Computed values

r²SCAN predicts that orthorhombic Ba3 La2 Sb4 in C2221 has a unit cell volume of 2759 Å³, a number of formula units Z of 8 and a volume per atom of 38.32 Å³.
MACE-MPA-0 (machine-learned potential) gives monoclinic Ag5 Pt7 in C2/m a unit cell volume (24 atoms) of 389.9 Å³ and a volume per atom of 16.25 Å³.
r²SCAN gives orthorhombic Cd5 S1 Te4 in Imm2 a unit-cell volume of 660.5 Å³ and a number of formula units Z of 2.
HSEsol gives orthorhombic Co1 Cu1 Nb1 Ni1 in Pmmm a cell volume V of 47.69 Å³ and a number of atoms in the cell of 4.
rSCAN predicts that beta′-CuZn has a conventional cell volume (2 atoms) of 24.93 Å³ and a volume per atom of 12.46 Å³.
rMS-RPBEl predicts that tetragonal Co1 In1 Sn4 in P4/mmm has a unit cell volume of 147.8 Å³, a number of formula units Z of 1 and a volume per atom of 24.63 Å³.
r²SCAN+SOC predicts that orthorhombic Si1 Zn1 in Pnma has a cell volume V of 133.6 Å³ and a number of atoms in the cell of 8.
r²SCAN gives cubic Mg23 Th6 in Fm-3m a volume of the unit cell (Z = 4) of 2919 Å³ and a volume per atom of 25.16 Å³.
HSE06 predicts that Rb2MgO2 in Ibam has a conventional cell volume of 383.4 Å³ and a number of atoms in the cell of 20.
HSE06 gives ZrWSn2Se6S2 in C2/m a unit cell volume of 619.0 Å³ and a number of formula units Z of 2.
SevenNet-0 (machine-learned potential) gives orthorhombic Pb2 Se6 Sn1 Ti1 in Pmm2 a cell volume V of 300.8 Å³, a number of formula units Z of 1 and a volume per atom of 30.08 Å³.
revPBE gives rock-salt NiO a unit cell volume of 75.52 Å³, a number of atoms in the cell of 8 and a volume per atom of 9.440 Å³.
revTPSS predicts that monoclinic Ag1 Ge1 K1 S3 in Pc has a conventional cell volume (24 atoms) of 604.1 Å³ and a volume per atom of 25.17 Å³.
r²SCAN predicts that RbGeB3O7 in Pna21 has a unit-cell volume (48 atoms) of 621.6 Å³.
HSE06 gives NaLi4F5 in C2/m a cell volume (20 atoms) of 181.4 Å³ and a volume per atom of 9.070 Å³.
PBEsol predicts that tetragonal Ca2 La4 N1 O1 Sn2 in I4/mmm has a cell volume V of 487.1 Å³ and a number of formula units Z of 2.